compound & space group & functional & remark & result \\
\hline
CaLuSeS & P4mm & r²SCAN & - & conventional cell volume 177.3 Å³; number of formula units Z 2 \\
C15 HfNi2 & Fd-3m & r²SCAN & - & unit-cell volume 323.4 Å³; number of atoms in the cell 24 \\
Nb$_2$MoW$_3$ & P3m1 & PET-MAD-S 1.6 (machine-learned potential) & - & unit cell volume 99.41 Å³; number of formula units Z 1; volume per atom 16.57 Å³ \\
TlO$_3$Cl & R3m & BEEF-vdW & doubtful: it relaxed to a cell whose proportions differ from the given one's by over 8% & cell volume V (hexagonal axes) 301.2 Å³; number of atoms in the cell 15 \\